Simulation summary

Fe2P-type Pt2Ge (space group P-62m)
functional: DFT-PBE
unit cell volume: 142.4 Å³
number of atoms in the cell: 9
volume per atom: 15.82 Å³

Ni4Au3In3 (space group P2/m)
functional: MACE-MPA-0 (machine-learned potential)
unit cell volume: 172.5 Å³
number of formula units Z: 1

Co4ZnAl5 (space group P4/mmm)
functional: DFT-PBEsol
unit-cell volume: 119.3 Å³
number of formula units Z: 1
volume per atom: 11.93 Å³

SrZrPd4Ga4 (space group P4mm)
functional: DFT-PBE
volume of the unit cell (Z = 1): 189.0 Å³

HgCd2ZnTe4 (space group I-4)
functional: DFT (LDA)
cell volume V: 505.4 Å³
number of formula units Z: 2

PdPt3Si4 (space group Pm)
functional: PET-OMat-S (machine-learned potential)
unit cell volume: 122.1 Å³
number of formula units Z: 1

VMoC (space group P3m1)
functional: DFT-PBE
unit cell volume (Z = 1): 35.25 Å³

LaAg2Al2 (space group I4/mmm)
functional: SOGGA11
cell volume V (Z = 2): 224.3 Å³
volume per atom: 22.43 Å³

Ca4BiS2 (space group Cmcm)
functional: r2SCAN+rVV10
unit cell volume: 770.8 Å³
number of formula units Z: 4

Ni2Cr2O7 (space group P-31m)
functional: r2SCAN+rVV10
cell volume (Z = 1): 142.6 Å³

GeSc2TeS3 (space group Imm2)
functional: MACE-MPA-0 (machine-learned potential)
conventional cell volume (14 atoms): 326.8 Å³

Pd3Pt5 (space group I4/mmm)
functional: PET-OMat-S (machine-learned potential)
volume of the conventional unit cell: 246.9 Å³
number of atoms in the cell: 16

Cs2SnGeBr6 (space group Fm-3m)
functional: r2SCAN+rVV10
volume of the conventional unit cell: 1426 Å³
number of atoms in the cell: 40

NdAuIn (space group P-62m)
functional: DFT-r2SCAN
cell volume: 218.8 Å³
number of atoms in the cell: 9
volume per atom: 24.31 Å³

zinc-blende indium phosphide (space group F-43m)
functional: GFN1-xTB (tight binding)
conventional cell volume (8 atoms): 213.3 Å³

TiIr2Al (space group P4/mmm)
functional: DFT-r2SCAN
volume of the unit cell (Z = 1): 57.10 Å³

Pb2Zn5S5Te2 (space group R3m)
functional: PET-OMat-S (machine-learned potential)
conventional cell volume (hexagonal axes, 42 atoms): 1125 Å³

TaNbS5 (space group P2/m)
functional: DFT-r2SCAN
unit cell volume (Z = 2): 353.3 Å³

CdSe (cadmium selenide) (space group R3m)
functional: DFT-HSE06
cell volume (hexagonal axes, Z = 18): 1044 Å³

CoPd3Au2Sn8 (space group Pm)
functional: DFT-HSE06
unit cell volume: 295.0 Å³
number of atoms in the cell: 14

PdPt3Th2Se8 (space group P-1)
functional: r2SCAN+rVV10
cell volume V: 318.9 Å³
number of atoms in the cell: 14
volume per atom: 22.78 Å³

Si7C3 (space group R3m)
functional: MEAM (force field)
remark: doubtful: it relaxed to a cell whose proportions differ from the given one's by over 8%
conventional cell volume (hexagonal axes): 421.8 Å³
number of formula units Z: 3

Ir2Ni12CuAg (space group Cmmm)
functional: DFT-PBEsol
volume of the unit cell: 363.6 Å³
number of formula units Z: 2
volume per atom: 11.36 Å³

Sn3GeSe4 (space group Cm)
functional: rVV10
cell volume V (16 atoms): 521.9 Å³